DFT results

TiSiC2 (R3m) by SOGGA -> elastic constant C13 105.0 GPa, elastic constant C33 374.7 GPa, elastic constant C44 19.28 GPa, Poisson's ratio (Hill average) 0.360
trigonal ZrHfO (P3m1, no. 156) by GGA-PBEsol -> elastic constant C13 122.5 GPa, elastic constant C33 310.3 GPa, elastic constant C44 104.2 GPa, Poisson's ratio (Hill average) 0.270, longitudinal speed of sound in a polycrystal 5.529 km/s, transverse speed of sound in a polycrystal 3.106 km/s
tetragonal NiVLaP2 (I-4m2, no. 119) by GGA-PBEsol -> elastic constant C13 88.23 GPa, elastic constant C33 107.2 GPa, elastic constant C44 59.68 GPa, largest spin moment on one atom 0.854 μB, Poisson's ratio (Hill average) 0.293, longitudinal speed of sound in a polycrystal 5.333 km/s
BaIrPdO6 (P312) by GGA-PBEsol -> elastic constant C13 63.51 GPa, elastic constant C33 99.43 GPa, elastic constant C44 33.85 GPa, largest spin moment on one atom 0.998 μB, Poisson's ratio (Hill average) 0.340, longitudinal speed of sound in a polycrystal 4.578 km/s
BaSrCuGa (R3m) by GGA-PBEsol -> elastic constant C13 8.62 GPa, elastic constant C33 20.03 GPa, elastic constant C44 3.35 GPa, Drude plasma energy (mean over directions) 2.438 eV, Drude plasma energy (in the basal plane) 2.556 eV, resistivity times mean free path, ρλ (mean over directions) 32.34 10⁻¹⁶ Ω m²